Calculated properties

With r²SCAN, we obtain for tetragonal IrYSi (space group P4/nmm, tetragonal) a cell volume of 113.6 Å³, a number of atoms in the cell of 6 and a volume per atom of 18.94 Å³.

Calculations on tetragonal NiO (space group I4/m, tetragonal) with rigid-ion Morse (force field) (remark: doubtful: it relaxed to a cell whose proportions differ from the given one's by over 8%) yield a cell volume of 198.2 Å³ and a number of atoms in the cell of 16.

With rev-vdW-DF2, we obtain for rhombohedral ScBiTe3 (space group R3m, rhombohedral) a cell volume (hexagonal axes, Z = 3) of 470.4 Å³.

Calculations on cubic ZrZn26Se27 (space group F-43m, cubic) with r2SCAN+rVV10 yield a cell volume of 4923 Å³ and a number of atoms in the cell of 216.

With LDA, we obtain for beta-NaN3 a cell volume (hexagonal axes, Z = 3) of 161.0 Å³ and a volume per atom of 13.42 Å³.

Calculations on monoclinic AgCeCsSe3 (space group P21/m, monoclinic) with r2SCAN+rVV10 yield a cell volume of 379.1 Å³ and a number of atoms in the cell of 12.

Calculations on rhombohedral PdPt2CaSr3 (space group R3m, rhombohedral) with r2SCAN+SOC yield a cell volume (hexagonal axes, 21 atoms) of 571.1 Å³ and a volume per atom of 27.20 Å³.

With GGA-PBEsol, we obtain for Sc2AlNbO7 (space group Cm) a cell volume of 284.9 Å³ and a number of formula units Z of 2.

With r²SCAN, we obtain for CdNb2O6 (space group C2/m) a cell volume of 241.3 Å³ and a number of atoms in the cell of 18.

With r²SCAN, we obtain for tetragonal Al5Ir4Ti (space group P4/mmm, tetragonal) a cell volume (10 atoms) of 139.9 Å³.

Calculations on tetragonal MoHfC2 (space group P4/mmm, tetragonal) with MACE-MPA-0 (machine-learned potential) yield a cell volume of 45.61 Å³ and a number of atoms in the cell of 4.

Calculations on rhombohedral Cu3K3P2 (space group R-3m, rhombohedral) with HSE yield a cell volume (hexagonal axes) of 572.9 Å³ and a number of atoms in the cell of 24.

Calculations on orthorhombic Pd2RbCsTe4 (space group C2221, orthorhombic) with r²SCAN yield a cell volume of 2385 Å³ and a number of formula units Z of 8.

With LDA, we obtain for trigonal BiAlRbH (space group P3m1, trigonal) a cell volume (Z = 1) of 104.4 Å³.

Calculations on tetragonal Sn2Zn4CdMg5 (space group I4/mmm, tetragonal) with PET-OMAD-S (machine-learned potential) yield a cell volume of 461.1 Å³ and a number of formula units Z of 2.

Calculations on trigonal Zr3Si5C8 (space group P3m1, trigonal) with r²SCAN yield a cell volume (16 atoms) of 200.6 Å³.

Calculations on orthorhombic CuLa2O4 (space group Cmce, orthorhombic) with r²SCAN yield a cell volume (28 atoms) of 381.4 Å³ and a volume per atom of 13.62 Å³.

Calculations on cubic Ru3TcNb4 (space group Im-3m, cubic) with GGA-PBE yield a cell volume (Z = 2) of 256.0 Å³.

With r²SCAN, we obtain for monoclinic HfTeO5 (space group P21/c, monoclinic) a cell volume (Z = 4) of 337.4 Å³ and a volume per atom of 12.05 Å³.

Calculations on rhombohedral Mg2Pb3Se2Te3 (space group R3m, rhombohedral) with PET-OMat-S (machine-learned potential) yield a cell volume (hexagonal axes) of 888.3 Å³, a number of atoms in the cell of 30 and a volume per atom of 29.61 Å³.

Calculations on YGa3 (space group Pm-3m) with r²SCAN yield a cell volume (Z = 1) of 76.57 Å³ and a volume per atom of 19.14 Å³.

Calculations on trigonal VScCsI6 (space group P312, trigonal) with r2SCAN+U+rVV10 yield a cell volume of 405.5 Å³ and a number of atoms in the cell of 9.

Calculations on hexagonal VLiTe2 (space group P63/mmc, hexagonal) with BEEF-vdW yield a cell volume of 175.3 Å³ and a number of formula units Z of 2.

Calculations on hexagonal GaInY2S6 (space group P-6m2, hexagonal) with LDA yield a cell volume of 226.3 Å³, a number of formula units Z of 1 and a volume per atom of 22.63 Å³.

With HSE06+D3, we obtain for Hf2TiS4Se2 (space group Cm) a cell volume of 406.9 Å³ and a number of atoms in the cell of 18.

Calculations on α-PbO2-type GeO2 (space group Pbcn, orthorhombic) with GGA-PBEsol yield a cell volume (Z = 4) of 110.8 Å³.

With r2SCAN+rVV10, we obtain for monoclinic CrSbSe4 (space group P2/m, monoclinic) a cell volume (Z = 1) of 142.2 Å³.

With MACE-MPA-0 (machine-learned potential), we obtain for Sr2NbSnO6 (space group Fm-3m) a cell volume (40 atoms) of 555.2 Å³.

With BEEF-vdW, we obtain for CuTl5 (space group P4/mmm) a cell volume (Z = 1) of 174.7 Å³ and a volume per atom of 29.12 Å³.

Calculations on trigonal Ga2InY3N6 (space group P3m1, trigonal) with r²SCAN yield a cell volume (12 atoms) of 185.9 Å³.

With rev-vdW-DF2, we obtain for HgPSeS2 (space group P-1) a cell volume of 238.0 Å³, a number of formula units Z of 2 and a volume per atom of 23.80 Å³.

With PET-OMat-S (machine-learned potential), we obtain for cubic Cd2Ca6N (space group Fm-3m, cubic) a cell volume (Z = 4) of 1045 Å³ and a volume per atom of 29.03 Å³.